monoclinic Pb2O3(10-1) with a hexagonal Zr5Al3C(10-10) overlayer | r2SCAN+rVV10 | shortest film–substrate distance: 1.78 Å | interface dipole (ID): 0.08 eV
SiC(110) [F-43m] with a hexagonal Zr5Al3C(10-11) overlayer | r2SCAN+rVV10 | shortest film–substrate distance: 1.89 Å | interface dipole (ID): -1.56 eV
columbite-type MgNb2O6(100) with a hexagonal WC(11-20) overlayer | r2SCAN+rVV10 | shortest film–substrate distance: 2.09 Å | interface dipole (ID): 2.38 eV
rhombohedral Ge4As2Te7(0001) with an orthorhombic Nb3B4(101) overlayer | r2SCAN+rVV10 | shortest film–substrate distance: 2.24 Å | interface dipole (ID): -0.59 eV
monoclinic Y2SiO5(20-1) with a hexagonal C(0001) overlayer | r2SCAN+rVV10 | shortest film–substrate distance: 2.68 Å | interface dipole (ID): -0.50 eV
orthorhombic ScAlN2(110) [wurtzite (10-10)] with a Cu3Au-type HfIr3(110) overlayer | r2SCAN+rVV10 | shortest film–substrate distance: 2.02 Å | interface dipole (ID): 1.64 eV
tetragonal InGaP2(100) [zincblende (110)] with a cubic YPt3(110) overlayer | r2SCAN+rVV10 | shortest film–substrate distance: 2.22 Å | interface dipole (ID): 0.72 eV
cubic BaO(100) with a CsCl-type PrMg(100) overlayer | r2SCAN+rVV10 | shortest film–substrate distance: 2.36 Å | interface dipole (ID): 1.71 eV
P63/mmc La(0001) on P21/c ZrO2(110) | r2SCAN+rVV10 | shortest film–substrate distance: 2.36 Å | interface dipole (ID): 1.22 eV
orthorhombic perovskite YScO3(001) with a trigonal Co2AlSi2(01-11) overlayer | r2SCAN+rVV10 | shortest film–substrate distance: 1.70 Å | interface dipole (ID): 1.60 eV
cubic CdSe(110) with a CrB-type NiB(010) overlayer | r2SCAN+rVV10 | shortest film–substrate distance: 2.40 Å | interface dipole (ID): 0.05 eV
P63/mmc Ti(0001) on F-43m AlSb(111)B | r2SCAN+rVV10 | shortest film–substrate distance: 2.71 Å | interface dipole (ID): -0.66 eV
cubic Sc4C3(110) with a cubic LuMg(110) overlayer | r2SCAN+rVV10 | shortest film–substrate distance: 2.26 Å
SiC(110) [F-43m] with a hexagonal SrPd5(10-10) overlayer | r2SCAN+rVV10 | shortest film–substrate distance: 2.13 Å | interface dipole (ID): 0.09 eV
cubic SrO(100) with an orthorhombic LaRh(010) overlayer | r2SCAN+rVV10 | shortest film–substrate distance: 2.22 Å | interface dipole (ID): 2.19 eV
normal spinel MgIn2S4(100) with a face-centered cubic Au(111) overlayer | r2SCAN+rVV10 | shortest film–substrate distance: 2.36 Å | interface dipole (ID): -0.0581 eV
P42/mnm IrO2(101) on Fm-3m Li2Te(111), fit 4 | r2SCAN+rVV10 | shortest film–substrate distance: 1.75 Å | interface dipole (ID): 1.02 eV
hexagonal GaN(10-10) with a hexagonal CaTa4O11(10-12) overlayer | r2SCAN+rVV10 | shortest film–substrate distance: 1.93 Å
Fm-3m YH2(111) on P-3m1 La2O2S(0001), fit 3 | r2SCAN+rVV10 | shortest film–substrate distance: 2.21 Å | interface dipole (ID): 0.866 eV
tetragonal BaMoO4(001) with a tetragonal PdSe(001) overlayer | r2SCAN+rVV10 | shortest film–substrate distance: 2.19 Å
pyrochlore-type La2Zr2O7(110) with a cubic TiRu(110) overlayer | r2SCAN+rVV10 | shortest film–substrate distance: 1.99 Å | interface dipole (ID): 1.94 eV
orthorhombic LaGaO3(110) with a face-centered cubic Pt(111) overlayer | r2SCAN+rVV10 | shortest film–substrate distance: 2.05 Å | interface dipole (ID): 1.56 eV
orthorhombic Ag2GeO3(011) with a body-centered cubic Nb(110) overlayer | r2SCAN+rVV10 | shortest film–substrate distance: 2.03 Å | interface dipole (ID): -0.275 eV
Pm-3m TmMg(100) on P42/nmc Zn3P2(001) | r2SCAN+rVV10 | shortest film–substrate distance: 2.61 Å | interface dipole (ID): -0.70 eV
cubic C(100) with a hexagonal MoTe2(0001) overlayer | r2SCAN+rVV10 | shortest film–substrate distance: 2.33 Å
cubic BaSnO3(100) with a cubic FeCo(110) overlayer, lattice match 2 | r2SCAN+rVV10 | shortest film–substrate distance: 2.11 Å | interface dipole (ID): 1.15 eV
rhombohedral MoS2(0001) with a body-centered cubic Ta(110) overlayer | r2SCAN+rVV10 | shortest film–substrate distance: 2.45 Å | interface dipole (ID): 0.03 eV
tetragonal Cu2ZnSnSe4(100) with an orthorhombic PtSi(100) overlayer | r2SCAN+rVV10 | shortest film–substrate distance: 2.26 Å | interface dipole (ID): 0.248 eV
Im-3m Nb(100) on Pmc21 AlGaN2(010) [wurtzite (10-10)] | r2SCAN+rVV10 | shortest film–substrate distance: 2.16 Å | interface dipole (ID): -0.209 eV
orthorhombic ZrGe2(010) with a cubic LaPt2(100) overlayer | r2SCAN+rVV10 | shortest film–substrate distance: 2.55 Å
orthorhombic P(010) with a hexagonal Hf5Al3N(10-10) overlayer | r2SCAN+rVV10 | shortest film–substrate distance: 2.32 Å | interface dipole (ID): 0.159 eV
pyrochlore La2Sn2O7(100) with a tetragonal Sr2ZnN2(001) overlayer | r2SCAN+rVV10 | shortest film–substrate distance: 2.03 Å